Computed values

LiGaTi2O6 (space group C2/m); r2SCAN; density: 4.01 g/cm³; energy above competing phases: 150 meV/atom; cohesive energy: 5.83 eV/atom
non-crystalline Ta2O5-Ga2O3-TiO2-Nb2O5 (27.6 mol% TiO2, 16.4 mol% Ga2O3 and 6 mol% Nb2O5, balance Ta2O5); r2SCAN+rVV10 (remark: a learned potential made the glass; this method failed its lab check; its conductivities tend to be low); Allen-Feldman thermal conductivity (100 K): 0.390 W/(m K); Allen-Feldman thermal conductivity (150 K): 0.528 W/(m K); Allen-Feldman thermal conductivity (200 K): 0.626 W/(m K); Allen-Feldman thermal conductivity (250 K): 0.699 W/(m K); Allen-Feldman thermal conductivity (400 K): 0.824 W/(m K); Allen-Feldman thermal conductivity (500 K): 0.866 W/(m K)
Cs3Pb2CuF9 (space group C2/m); r2SCAN; electron density of states mass: 5.3 m_e; effective density of conduction states at 300 K: 3e+20 per cm³; distance to the next conduction band of its spin: 2.50 eV; hole mass: 6.0 m_e; hole density of states mass: 6.9 m_e; effective density of valence states at 300 K: 4.6e+20 per cm³
Re5Fe (space group Cmmm); r2SCAN (remark: doubtful: two programs disagree under PBEsol); lattice constant a: 3.862 Å; lattice constant b: 11.43 Å
In4Al3As4Bi3 (space group R3m, #160); PET-OMAD-S (machine-learned potential); energy of formation: -0.1 eV per atom
Ag4HgGe2S7 (space group Cc), Ag vacancy, site 4a at 0.21 0.31 0.07, in the growth that favours it most; r2SCAN with HSE06 band edges; formation energy with Fermi level at valence band top (charge +1): 0.38 eV; formation energy with Fermi level at valence band top (charge -1): 1.19 eV
K4Mg3F10 (space group I4/mmm, #139); HSE06; calculated least direct gap: 9.28 eV; calculated band gap with spin-orbit coupling: 9.08 eV
Sc2Pd2Ge (space group C2/c, #15); r2SCAN; elastic constant (C46): 5.3 GPa
Sc9Hf2Zr (space group P4/mmm, #123); r2SCAN; shear modulus: 34.4 GPa; Young's modulus: 87.4 GPa; Poisson ratio: 0.27; density: 4.90 g/cm³; hydrostatic bulk modulus: 63.8 GPa; universal anisotropy index: 1.1
Al6Ge5 (space group R-3c, #167); Boltzmann equation in the hybrid HSE06; share of the lattice thermal conductivity that is tunnelling between modes at 300 K by the Boltzmann equation in HSE06: 4.33 %; ratio of the best direction's lattice thermal conductivity to the worst's at 300 K by the Boltzmann equation in HSE06: 1.16; lattice thermal conductivity in its worst direction at 300 K by the Boltzmann equation in HSE06: 6.07 W/(m K); mean width of the phonons, as a share of their frequency, in HSE06 at 300 K: 2.0 %; mean lattice thermal conductivity in HSE06 at 300 K: 6.39 W/(m K)
Ag8CdIn7Te8S7At (space group P1, #1); HSEsol; net moment: 0.0 μB per atom
Ag5Se (space group P-62m, #189); r2SCAN; electrons per atom (filled shells, Ag 4d): 9.9; band centre from the Fermi level (filled shells, Ag 4d): -4.71 eV; electrons per atom (filled shells, Se 4p): 4.8; band centre from the Fermi level (filled shells, Se 4p): -3.94 eV
ZnGa14Al (space group P4/mmm, #123); r2SCAN (remark: elastically unstable); elastic constant (C11): 64.0 GPa; elastic constant (C12): 59.2 GPa; elastic constant (C13): 54.0 GPa; elastic constant (C33): 63.3 GPa; elastic constant (C44): -4.1 GPa; elastic constant (C66): 16.2 GPa
Fr5KH6 (space group C2/m); HSE06; calculated least direct gap: 2.89 eV; calculated band gap with spin-orbit coupling: 2.83 eV; calculated least direct gap with spin-orbit coupling: 2.85 eV
Sr2SH2 (space group I4/mmm, #139); N12 (remark: doubtful); hole mass (harmonic mean over directions): 1.269 m_e
C6H5NO3 (space group P21/m, #11), at 1 GPa; r2SCAN; mean electron mass: 1.95 electron masses
Sc2TiN3 (space group Immm, #71); anisotropic Eliashberg theory in r2SCAN; superconducting temperature by anisotropic Eliashberg theory in r2SCAN, with any correction for spin-orbit coupling: 0.9 K
W3Mn (space group Pm-3n); r2SCAN; energy of formation: 0.1 eV per atom
BaAu2Ge (space group I-4m2, #119); r2SCAN; electrons per atom (filled shells, Ba 5p): 6.0; band centre from the Fermi level (filled shells, Ba 5p): -13.64 eV; electrons per atom (filled shells, Au 5d): 9.7; band centre from the Fermi level (filled shells, Au 5d): -4.38 eV; electrons per atom (filled shells, Ge 4s): 1.6; band centre from the Fermi level (filled shells, Ge 4s): -8.48 eV
Cr2PdB2 (space group Immm, #71); r2SCAN (remark: not the ground state; doubtful); density: 7.796 g/cm³; mean distance to the nearest neighbour: 1.977 Å; lattice constant a: 3.093 Å; lattice constant b: 4.670 Å; lattice constant c: 6.843 Å; mean distance from the Pd site to its 4 nearest neighbours: 2.148 Å
Cs2B12H12 (space group Fm-3, #202), at 300 K; r2SCAN; frequency below which heat is carried (50%): 23 cm-1; frequency below which heat is carried (90%): 51 cm-1
Zn4CdS2Te3 (space group Cm, #8); PET-MAD-S 1.6 (machine-learned potential); bulk modulus: 53 GPa
CaGa2O4 (space group Pna21), interstitial Ca; r2SCAN with HSE06 band edges (remark: further charges may be stable); transition level above valence band (+2/+1): 4.72 eV; transition level below conduction band (+2/+1): 0.15 eV; transition level above valence band (+1/0): 4.83 eV; transition level below conduction band (+1/0): 0.04 eV
GaAl2BN4 (space group P21, #4); r2SCAN; density: 4.00 g/cm³; energy above competing phases: 139 meV/atom; cohesive energy: 5.61 eV/atom